DFT results

BaMgTiF7 (P21/c) was studied in r2SCAN+U, where its depth of the other spin channel's band edge below the valence band maximum equals 3.83 eV and its spin splitting between the conduction band edges equals 0.65 eV.